HgAg₂SiSTe₃ (space group Cm) by r²SCAN → mean distance d_avg of the 4 nearest atoms from the Hg site 2.959 angstrom